Calculated properties

Calculations on Na$_{2}$LiCu$_{3}$N$_{2}$ in C2/m with r2SCAN meta-GGA yield a calculated lowest direct bandgap of 0.70 eV.
With r2SCANh, we obtain for M'-type LuTaO$_{4}$ a calculated lowest direct bandgap of 5.91 eV, a mass density of 9.81 g cm⁻³ and a formation energy with respect to competing phases of -65 meV per atom. Experimentally, LuTaO4 (phase not stated) has a density of 9.75 g/cm³.
Calculations on La$_{2}$CuScO$_{6}$ in P2$_{1}$/c with r2SCAN meta-GGA yield a calculated lowest direct bandgap of 1.45 eV.
Calculations on LiYTe$_{2}$ in R-3m with HSE06 hybrid DFT yield a calculated lowest direct bandgap of 2.92 eV.
Calculations on Ta3Ir3ZnSb2 in Imm2 with r2SCAN meta-GGA yield a calculated lowest direct bandgap of 1.01 eV.
With HSE06 hybrid DFT, we obtain for SrAl$_{2}$Se$_{4}$ in Cccm a calculated lowest direct bandgap of 4.08 eV.
With HSE06 hybrid DFT, we obtain for Cs$_{4}$Ag$_{3}$InTe$_{4}$Cl$_{2}$ in C222 a calculated lowest direct bandgap of 1.68 eV.
Calculations on Bi2CuO2I3 in P21/m with HSE06 hybrid DFT yield a calculated lowest direct bandgap of 0.35 eV.
Calculations on alpha-PbSnF$_{4}$ in P4/nmm with HSE06 hybrid DFT yield a calculated lowest direct bandgap of 4.46 eV. Measurements on PbSnF4 (fluorite, Fm-3m) find a band gap of 3.5 eV (quenched to room temperature).
With HSE06 hybrid DFT, we obtain for Li$_{2}$ZrP$_{2}$ in P-3m1 a calculated lowest direct bandgap of 1.00 eV.
Calculations on Mg$_{3}$SiSe$_{4}$Cl$_{2}$ in Pnma with HSE06 hybrid DFT yield a calculated lowest direct bandgap of 3.80 eV.
With r2SCAN meta-GGA, we obtain for Cs$_{2}$AgCuF$_{6}$ in P4$_{2}$/mnm a calculated lowest direct bandgap of 0.48 eV.
With HSE06 hybrid DFT, we obtain for TlBe$_{2}$(BO$_{3}$)F$_{2}$ in R32 a calculated lowest direct bandgap of 6.40 eV.
Calculations on ZrSnF6 in Fm-3m with HSE06 hybrid DFT yield a calculated lowest direct bandgap of 5.57 eV.
Calculations on Rb3Nb3O6(BO3)2 in P31m with HSE06 hybrid DFT yield a calculated lowest direct bandgap of 4.11 eV.
With HSE06 hybrid DFT, we obtain for NOBr in Pnma a calculated lowest direct bandgap of 2.57 eV.